DFT results

monoclinic CdNa₂GeTe₂Se₂ [C2, no. 5]; PBE0; computed band gap 2.15 eV
monoclinic MgAsPN₄ [Cc, no. 9]; r2SCAN50+SOC; computed band gap 7.02 eV
triclinic ordered HgSi₀.₅Ge₀.₅P₀.₅As₁.₅ [P1, no. 1]; DFT-HSE06; computed band gap 0.44 eV
TlAuBr2 [C2/m]; DFT-HSE06; computed band gap 2.94 eV
rhombohedral Co₉MnWV [R3m, no. 160]; DFT-r2SCAN; computed band gap 0.00 eV
trigonal La₃N₂ [P-3m1, no. 164]; DFT-HSE06; computed band gap 0.00 eV
trigonal Al₂GaP₃ [P3m1, no. 156], -3.6% biaxial strain parallel to (0001), zero out-of-plane strain; vdW-DF-cx; computed band gap 1.15 eV
tetragonal InNa₄Br₅ [I4/m, no. 87], (110)-oriented surface, slab thickness = 13.5 Å; HISS+SOC; computed band gap 3.67 eV
monoclinic BiGaSr₄ [C2/c, no. 15]; HSE12; computed band gap 0.00 eV
tetragonal BaGeP₂ [I-42d, no. 122]; DFT-HSE06; computed band gap 1.12 eV
BaCl2F8 [I-4]; DFT-r2SCAN; computed band gap 3.97 eV
hexagonal Zn₁₅Ni [P-6m2, no. 187]; DFT-r2SCAN; computed band gap 0.00 eV
trigonal Cu₃RbSe₂ [P-3m1, no. 164]; DD-r2SCANH with spin-orbit coupling; computed band gap 2.71 eV
cubic IrRb₂Cl₆ [Fm-3m, no. 225]; r2SCAN+rVV10; computed band gap 0.00 eV
rhombohedral HfHg₃O₂F₆ [R-3m, no. 166]; DFT-HSE06; computed band gap 2.45 eV
C20H12Br2N2 [P-1]; DFT-HSE06; computed band gap 3.28 eV
LiPaICl4 [C2/m]; DFT-HSE06; computed band gap 3.01 eV
CeBi2O4Te [P4/mmm]; DFT-HSE06; computed band gap 0.22 eV
trigonal Zn₂Ag₂MgSr [P-3m1, no. 164]; DFT-HSE06; computed band gap 0.00 eV
tetragonal MgLi₂SiS₄ [I-4, no. 82], (001) plane strained biaxially by +1%; DFT-r2SCAN; computed band gap 3.85 eV
monoclinic Sn₃S₂Cl₂ [C2/m, no. 12]; optB86b-vdW; computed band gap 0.93 eV
cubic Au₃CuI₄ [P-43m, no. 215]; DFT-HSE06; computed band gap 1.12 eV
monoclinic Sn₂InMnSe₄ [P2/m, no. 10]; DFT-HSE06; computed band gap 0.00 eV
orthorhombic ordered Zr₀.₄Ti₀.₆N [Immm, no. 71]; DFT (LDA); computed band gap 0.00 eV
rhombohedral CoTiSi₄ [R-3m, no. 166], (11-20)-oriented surface, slab thickness = 7.2 Å; HSEsol; computed band gap 0.00 eV
tetragonal ordered Mg₂PBr₀.₅Cl₀.₅ [I-4, no. 82]; PBEsol+D3(BJ); computed band gap 1.69 eV
cubic SnRhNiHf [F-43m, no. 216]; DFT-r2SCAN; computed band gap 0.00 eV
trigonal HfZr₂S₂Se₄ [P3m1, no. 156], (0001) plane strained biaxially by -0.75%; PBEsol0; computed band gap 1.48 eV
triclinic CaB₄O₆F₂ [P-1, no. 2]; DFT-HSE06; computed band gap 7.73 eV
BeMg2SSe2 [Imm2]; sX-LDA; computed band gap 3.27 eV
ScHfZn2 [Fm-3m], (110) surface, 4.6 Å film; r2SCAN+SOC; computed band gap 0.00 eV
Ba2CaSe3 [P-3m1]; LMBJ; computed band gap 2.79 eV